DFT results

Compound & Symmetry & Functional & Bulk modulus [GPa] \\
\hline
VAlGe & Fdd2 & r2SCAN meta-GGA & 119 \\